With DFT-PBEsol, we obtain for Sn4SSe2Te (P2/m) (in the unit cell of Pb4SSe2Te) a lowest zone-center optical phonon frequency (negative if imaginary) of -89.47 cm-1.
With r²SCAN+rVV10, we obtain for BaYbMgAs2 (Cmc21) a Ba 5d contribution to N(E_F) in states per eV per Ba atom of 0.015, an Yb 5d contribution to N(E_F) in states per eV per Yb atom of 0.010, an Yb 4f contribution to N(E_F) in states per eV per Yb atom of 1.43, an As 4s contribution to N(E_F) in states per eV per As atom of 0.00 and an As 4p contribution to N(E_F) in states per eV per As atom of 0.009.
Calculations on amorphous Ge0.13Se0.26S0.61 with r²SCAN+rVV10 (remark: a learned potential made the glass) yield a density of 2.893 g/cm3, an elastic modulus of 10.852 GPa, an average CN of 2.260, a bond length averaged over all bonds of 2.211 Å and a formation energy E_f of -0.043 eV atom⁻¹.
Calculations on CaLaCd (I4mm) with DFT (LDA) yield a density of electronic states g(E) within roughly 0.2 eV on either side of the Fermi level of 0.954 states/eV per atom and a ⟨v_F⟩ of 2.951 10⁵ m/s.
With r²SCAN+rVV10 and r²SCAN, we obtain for ZnBeTe2 (Cm) a strongest IR peak position of 412 cm-1, an I_IR of the strongest band of 267 km/mol, a total IR intensity of 1063 km/mol and a highest LO frequency of the IR-active modes of 476 cm-1.
With r²SCAN+rVV10, we obtain for Sn2H3CPO3Cl2 (P-1) (remark: without LO-TO splitting) a highest-frequency Γ mode without LO–TO splitting of 3135 cm-1.
With DFT-r2SCAN, we obtain for ErPtGe (Pnma) a N(E_F) with SOC of 0.38 per eV per atom.
With DFT-r2SCAN, we obtain for TiSn2O6 (P42/mnm) a high-frequency relative permittivity of 4.89, an ionic dielectric constant ε_ion of 18.4, an index of refraction of 2.21, a birefringence Δn of 0.138, a reflectivity below the band gap of 0.142 and an electronic polarizability volume of 14.0 Å³ per formula unit.